DFT results

| crystal | space group | functional | remark | result |
|---|---|---|---|---|
| Cr2Ta5 | R-3m | PBEsol | - | volume of the conventional unit cell (hexagonal axes) 332.9 Å³; number of formula units Z 3 |
| hafnium disulfide | R-3m | r²SCAN+rVV10 | - | volume of the conventional unit cell (hexagonal axes, 9 atoms) 221.0 Å³; volume per atom 24.56 Å³ |
| AgTe | P21/c | r2SCAN | - | volume of the conventional unit cell (Z = 4) 217.4 Å³ |
| NbZrSe2Te2 | P3m1 | BEEF-vdW | - | volume of the conventional unit cell (6 atoms) 164.6 Å³; volume per atom 27.44 Å³ |
| IrKRb2F6 | Fm-3m | PET-OMAD-S (machine-learned potential) | - | volume of the conventional unit cell (Z = 4) 711.0 Å³; volume per atom 17.77 Å³ |
| Mg3RuPd2InGe2 | Amm2 | HISS | - | volume of the conventional unit cell (18 atoms) 299.9 Å³; volume per atom 16.66 Å³ |
| CaMg2VF8 | Cmmm | r²SCAN+U | - | volume of the conventional unit cell 298.6 Å³; number of atoms in the cell 24 |
| NiCo2Fe3 | Cmmm | MACE-MPA-0 (machine-learned potential) | doubtful: it relaxed to a cell whose proportions differ from the given one's by over 8% | volume of the conventional unit cell (Z = 2) 140.2 Å³ |
| fcc palladium | - | GFN1-xTB (tight binding) | - | volume of the conventional unit cell 63.27 Å³; number of atoms in the cell 4; volume per atom 15.82 Å³ |
| LaTeS | P4/nmm | r2SCAN | - | volume of the conventional unit cell (Z = 2) 164.6 Å³; volume per atom 27.43 Å³ |
| Pt2SnS2TeSe3 | Cm | r²SCAN+D3(BJ) | - | volume of the conventional unit cell 410.9 Å³; number of formula units Z 2 |
| GaBi2O4Br | P4/nbm | r²SCAN+rVV10 | - | volume of the conventional unit cell 259.4 Å³; number of formula units Z 2 |
| copper(I) phosphate | R3c | r2SCAN | - | volume of the conventional unit cell (hexagonal axes) 546.7 Å³; number of formula units Z 6 |
| Mg2CaP2 | P-3m1 | r²SCAN+rVV10 | - | volume of the conventional unit cell 106.9 Å³; number of atoms in the cell 5 |
| Nb2FeCo3Sb3 | Imm2 | r2SCAN | - | volume of the conventional unit cell 307.6 Å³; number of atoms in the cell 18 |
| half-Heusler LuNiSb | F-43m | PBE | - | volume of the conventional unit cell (Z = 4) 247.0 Å³ |
| SnTaS4 | P21/m | rVV10 | - | volume of the conventional unit cell (Z = 2) 264.0 Å³; volume per atom 22.00 Å³ |
| MgZn2O3 | P-3m1 | MACE-MPA-0 (machine-learned potential) | - | volume of the conventional unit cell 60.02 Å³; number of atoms in the cell 6; volume per atom 10.00 Å³ |
| wurtzite aluminum arsenide | P63mc | GFN1-xTB (tight binding) | - | volume of the conventional unit cell (Z = 2) 86.75 Å³ |
| Ga2NbTi3N2 | P3m1 | HISS | - | volume of the conventional unit cell 102.9 Å³; number of atoms in the cell 8 |
| BaTiRhP2 | F222 | SevenNet-l3i5 (machine-learned potential) | - | volume of the conventional unit cell 424.4 Å³; number of atoms in the cell 20 |
| V3ScKO5 | Pm | r²SCAN+U | - | volume of the conventional unit cell (40 atoms) 459.2 Å³ |
| Cd2SPo | I-42d | r2SCAN | - | volume of the conventional unit cell (16 atoms) 499.4 Å³; volume per atom 31.22 Å³ |
| In6Te3Se2S | Cm | PBE+D3(BJ) | - | volume of the conventional unit cell 753.0 Å³; number of formula units Z 2; volume per atom 31.38 Å³ |
| Au8Ni3 | C2/m | PBEsol | - | volume of the conventional unit cell 335.3 Å³; number of formula units Z 2 |
| PtVSi | F-43m | SevenNet-l3i5 (machine-learned potential) | - | volume of the conventional unit cell 197.4 Å³; number of atoms in the cell 12; volume per atom 16.45 Å³ |
| Tm2V6Mn2Fe9 | R-3m | PBE | - | volume of the conventional unit cell (hexagonal axes) 763.8 Å³; number of formula units Z 3; volume per atom 13.40 Å³ |
| LaLiGe2 | Pnma | r2SCAN | - | volume of the conventional unit cell 346.6 Å³; number of atoms in the cell 16 |
| MgSrBaAs2 | Cmc21 | HSE06 | - | volume of the conventional unit cell (20 atoms) 611.1 Å³ |
| Be2Cd3SSe4 | R3m | PBEsol | - | volume of the conventional unit cell (hexagonal axes) 685.1 Å³; number of atoms in the cell 30 |
| Sr2NbO4 | I4/mmm | r²SCAN+D3(BJ) | - | volume of the conventional unit cell (14 atoms) 202.2 Å³ |
| CaBi2O4 | C2/m | r²SCAN+D3(BJ)-ATM | - | volume of the conventional unit cell 238.2 Å³; number of atoms in the cell 14 |